At the r²SCAN level, a (0 2 1) slab of CrB-type ZrNi (Ni termination above Zr) shows an electron work function of 4.46 eV.
At the HSE level, C14H26MnO20S2 (P-1, no. 2) shows a magnitude of the largest Mn magnetic moment within atomic spheres of 4.30 μB.
At the r²SCAN level, YCo3Ga2 (P6/mmm, no. 191) shows a per-axis rms displacement of Y atoms from equilibrium at 298 K of 0.086 Å, a per-axis rms displacement of Co atoms from equilibrium at 298 K of 0.078 Å and a per-axis rms displacement of Ga atoms from equilibrium at 298 K of 0.080 Å.
According to r²SCAN, TlPtPO6 (P312, no. 149) has a density of 8.806 g cm⁻³, a ⟨dNN⟩ of 1.812 Å, a length of lattice vector a of 4.952 Å, a unit-cell parameter c of 4.674 Å and a ⟨d⟩ from the P site to its 6 NNs of 1.719 Å.
According to r²SCAN, Rb5AuO (C2/c, no. 15) has an average Bader charge of Rb of 0.59 e, an average Bader charge of Au of -1.12 e and an average Bader charge of O of -1.51 e.
At the r2SCAN+rVV10 with HSE06 band edges level, the point defect N_S in Sr3TeS2 (Immm, no. 71) (in the growth regime where the defect forms most readily) shows a formation energy ΔEf with the Fermi level at the center of the bandgap of 1.52 eV.
According to HSE06 + spin-orbit coupling, conduction electrons in MgMo2O7 (P2_1, no. 4) (remark: The electrons are so heavy that they may hop rather than move in bands, which the calculation assumes) has a S (300 K, doping 1e+18 cm⁻³) of -702 μV K⁻¹, a S (300 K, doping 1e+19 cm⁻³) of -504 μV K⁻¹, a S (300 K, doping 1e+20 cm⁻³) of -307 μV K⁻¹ and a S (300 K, doping 1e+21 cm⁻³) of -119 μV K⁻¹.
At the r²SCAN level, Fe3GaGe2 (P6/mmm) shows a plasma frequency ωp of 2.55 eV, a √⟨v_F²⟩ of 3.46 ×10⁵ m/s, a λ × ρ0 of 30.1 ×10⁻¹⁶ Ω m², a lowest free-carrier plasma energy of 2.25 eV, a ħω_p (max) of 3.07 eV and a resistivity–mean free path product along the best axis of 27.2 ×10⁻¹⁶ Ω m².
According to optB88-vdW, PtAs2 (Pa-3, no. 205) has a shear modulus of a randomly oriented polycrystal of 82.6 GPa, an isotropic modulus of elasticity E of 205 GPa, an orientation-averaged Poisson's ratio of 0.243, a C11 of 286 GPa, a C12 of 57.3 GPa and a C13 of 57.3 GPa.
At the r²SCAN level, MgAgSn (F-43m, no. 216) shows a formation energy per atom of -0.15 eV atom⁻¹.
At the PBE+D3 level, LaIr2 (Fd-3m) shows a length of lattice vector a of 7.661 Å. Experiment gives it a = 7.686 Å (C15 Cu2Mg type).
At the r2SCAN+rVV10 level, Si0.18Te0.15Se0.39S0.28 glass (remark: a learned potential made the glass) shows a harmonic specific heat at 500 K of 0.373 J/(g K) and a harmonic specific heat at 600 K of 0.378 J/(g K).
At the r²SCAN level, LiY(BH4)4 (P-42m, no. 111) shows a refractive index n⊥ for polarisation normal to c of 1.612 and a refractive index for polarisation parallel to the c-axis of 1.539.
According to r²SCAN, InGa2 (P6_3/mmc, no. 194) has an indium 5s occupation number per atom of 1.3, an indium 5s band centre (filled states only, Fermi level at zero) of -4.07 eV, an indium 5p occupation number per atom of 1.5, an indium 5p band centre (filled states only, Fermi level at zero) of -4.14 eV, a gallium 4s occupation number per atom of 1.2 and a gallium 4s band centre (filled states only, Fermi level at zero) of -5.35 eV.
At the r²SCAN level, Ta4Ru5Rh (C2/m, no. 12) shows an imaginary part of the interband dielectric function at 3 eV of 31 and an imaginary part of the interband dielectric function at 5 eV of 17.
According to r2SCAN+rVV10 with HSE06 band edges, N on Te's site in KNaTe (Pnma) has a zero-phonon transition energy for hole capture by the q = -1 defect of 2.16 eV, a relaxation energy for hole capture in charge state -1 of 0.54 eV, a mean phonon energy ħω for hole capture at q = -1 of 22 meV, a lower bound on the Huang–Rhys factor S for hole capture in charge state -1 of 24.6, a classical barrier height Eb for nonradiative h⁺ capture at q = -1 of 1.22 eV and a luminescence peak if a centre of charge -1 captures a hole radiatively of 1.62 eV.